MnAuPaO6 in P42nm by r2SCAN+U => net spin moment 0.0 μB/atom
KY6O6 in I4/mmm by r2SCAN+rVV10 => net spin moment 0.0 μB/atom
rhombohedral Bi2Sb2Se2S in No. 166 by r2SCAN+D4 => net spin moment 0.0 μB/atom
hexagonal U-Ni-Al compound U2Ni3Al in No. 194, +1.6% [11-20] uniaxial strain by PBEsol => net spin moment 0.4 μB/atom
orthorhombic manganese palladium arsenide (MnPdAs) in No. 62 by r2SCAN => net spin moment 1.3 μB/atom
AlTaW2O8 in P2/c by r2SCAN+U => net spin moment 0.0 μB/atom
Cs3Cd2NbS6 in C2/c by r2SCAN+rVV10 => net spin moment 0.0 μB/atom
rhombohedral Pu2TeCl2 in No. 166 by r2SCAN+rVV10 => net spin moment 0.0 μB/atom
tetragonal Mn-In-Al compound MnInAl2 in No. 136 by r2SCAN => net spin moment 0.0 μB/atom
trigonal lithium niobium fluoride (Li2NbF6) in No. 162 by r2SCAN => net spin moment 0.0 μB/atom
BaSrCaFeO5 in Imm2, at 2 GPa by MVS (remark: doubtful) => net spin moment 0.4 μB/atom
tetragonal cesium potassium osmium oxide (CsK2OsO4) in No. 119, (100) facet, 16.0 Å thin film by r2SCAN => net spin moment 0.1 μB/atom